Simulation summary

HSE06 hybrid DFT predicts that W5Mo (P-3m1) has a conventional cell volume of 94.61 Å³, a number of atoms in the cell of 6 and a volume per atom of 15.77 Å³. r²SCAN+U predicts that Rb2Ti4O9 (C2/m) has a conventional cell volume (60 atoms) of 841.8 Å³. r²SCAN+SOC predicts that ThAl3 (P6_3/mmc) has a conventional cell volume (Z = 2) of 169.5 Å³. r²SCAN+U gives LiAgUCl6 (P-31c) a conventional cell volume (18 atoms) of 457.2 Å³.